Computed values

cubic LiCu2Si [#225] (P = 5 GPa) was studied in DFT-PBEsol, where its bulk modulus equals 141 GPa.
Within DFT (r2SCAN), Fr2TlNbO4 [I-4] is found to have an electrons per atom (filled shells, O 2p) of 4.9 and a band centre from the valence band top (filled shells, O 2p) of -1.81 eV.
HfPd2Zn [I4/mmm] was studied in DFT (r2SCAN) (remark: metallic, and in good metals electrons carry most of the heat), where its bulk over shear modulus equals 3.08, its longitudinal sound speed equals 4.48 km/s, its transverse sound speed equals 2.13 km/s, its mean sound speed equals 2.40 km/s, its Debye temperature equals 285 K and its minimum lattice thermal conductivity equals 0.77 W/(m K).
S on Si's site in GeSiS3 [P21/c] (in the growth that favours it most) was studied in r2SCAN+rVV10 with HSE06 band edges, where its formation energy with Fermi level at valence band top (charge +2) equals 2.68 eV, its formation energy with Fermi level at valence band top (charge +1) equals 3.05 eV, its formation energy with Fermi level at valence band top (charge 0) equals 3.68 eV, its formation energy with Fermi level at valence band top (charge -1) equals 4.43 eV, its formation energy with Fermi level at valence band top (charge -2) equals 6.02 eV and its formation energy with Fermi level at valence band top (charge -3) equals 8.38 eV.
Within DFT (r2SCAN), orthorhombic Ag3Bi [#59] is found to have a states at Fermi level with spin-orbit coupling of 0.28 per eV per atom.
Within DFT (r2SCAN), a (110) slab of tetragonal Ca5Mg4Y [#123] (thickness t = 8.2 Å) is found to have a surface energy of 0.61 J/m2.
rhombohedral Rb2GaTe3O12 [#166] was studied in DFT (r2SCAN), where its net spin moment (with spin-orbit coupling) equals 1.00 μB per formula unit.
Ba2Sr2Ca(BO3)3Cl [C2221] was studied in DD-RSH-CAM with spin-orbit coupling, where its calculated excess of the least direct gap over the band gap by DD-RSH-CAM equals 0.09 eV.
Within DFT (r2SCAN), rhombohedral Cr2(CN2)3 [#167] is found to have a Curie temperature of 200 K, a mean field temperature of 251 K, a Curie Weiss temperature of 251 K, a magnon bandwidth of 68 meV, a spin wave stiffness of 144 meV Å² and an exchange stiffness of 2.8 pJ/m.
Within DFT (r2SCAN), MoSi2-type Ti2Zn [I4/mmm] is found to have a calculated band gap of 0.00 eV.
orthorhombic SrCuCrSe3 [#63] was studied in DFT (r2SCAN), where its spin polarisation of current equals 88 %.
Within r2SCAN+U, triclinic Ti4O7 [#1] is found to have a mean electron mass of 5.00 m_e.
tetragonal Nb2NiRuSn2 [#122] was studied in DFT (r2SCAN), where its elastic constant (C11) equals 269 GPa, its elastic constant (C12) equals 112 GPa, its elastic constant (C13) equals 110 GPa, its elastic constant (C33) equals 268 GPa, its elastic constant (C44) equals 70.5 GPa and its elastic constant (C66) equals 70.1 GPa.
Within AM05, a neutral vacancy on the germanium sublattice (V_{Ge}) (site 2 of 5) in trigonal ordered Ge0.3125Si0.6875 [#156] (64-atom supercell, Si-rich conditions) (remark: doubtful: it includes the strain energy of another functional's geometry) is found to have a defect formation energy of 2.51 eV.
orthorhombic Ba3SnS4 [#25] (P = 2 GPa) was studied in DFT-PBEsol (remark: doubtful), where its mean electronic relative permittivity equals 7.665 and its long-wavelength refractive index (mean over directions) equals 2.768.
orthorhombic CaPtAu [#74] was studied in DFT (r2SCAN), where its mean Bader basin volume (Ca) equals 13.5 Å³, its mean Bader basin volume (Pt) equals 23.4 Å³ and its mean Bader basin volume (Au) equals 22.4 Å³.
monoclinic SrPb2O2Te [#11] was studied in r2SCAN+rVV10, where its mean electron mass equals 0.52 m_e.
Within r2SCAN+rVV10 with HSE06 band edges, N on Se's site in Ba2AsSe3Br [Pnma] (site 8d at 0.21 0.0 0.42) is found to have a transition level above valence band (+1/0) of 0.11 eV, a transition level below conduction band (+1/0) of 2.48 eV, a transition level above valence band (0/-1) of 0.94 eV and a transition level below conduction band (0/-1) of 1.65 eV.
monoclinic Ir3Zn8 [#12] was studied in DFT (r2SCAN), where its elastic constant (C44) equals 119 GPa, its elastic constant (C55) equals 65.6 GPa, its elastic constant (C66) equals 104 GPa, its elastic constant (C15) equals 35.6 GPa, its elastic constant (C25) equals -10.5 GPa and its elastic constant (C35) equals -26.4 GPa.
A (31-2) slab of monoclinic YZr4N4 [#12] was studied in DFT (r2SCAN), where its surface energy equals 1.49 J/m2.
Within DFT (r2SCAN), tetragonal BaIn7 [#123] is found to have a colour CIELAB (L*) of 85, a colour CIELAB (a*) of -1, a colour CIELAB (b*) of -2 and a colour CIELAB (C*) of 2.
Within PET-OMAD-S (machine-learned potential), rhombohedral Y2ScGaN4 [#160] is found to have an elastic constant C44 of 78.21 GPa, a Poisson's ratio (Hill average) of 0.320, a longitudinal speed of sound in a polycrystal of 6.841 km/s, a transverse speed of sound in a polycrystal of 3.519 km/s and an elastic Debye temperature of 509.2 K.
Within DFT (r2SCAN), tetragonal CaFe2Si2B [#123] is found to have a mean interband ε2 from 800 to 2500 nm of 26.
Mobile electrons in monoclinic Ag2In2GeSe6 [#9] was studied in r2SCAN + SOC (remark: The undoped crystal's own electrons and holes change the coefficient by 10 μV/K or more up to 10¹⁸ per cm³ at 900 K, and the second set's often at heavier doping and lower temperature too. Those values hang on the gap, and on giving electrons and holes the same relaxation time. r2SCAN usually makes a gap too narrow. HSE06 gives these bands a gap of 1.34 eV), where its highest power factor over relaxation time (300 K) equals 1.6 ×10¹⁰ W/(m K² s), its highest power factor over relaxation time (600 K) equals 4.5 ×10¹⁰ W/(m K² s) and its highest power factor over relaxation time (900 K) equals 8.8 ×10¹⁰ W/(m K² s).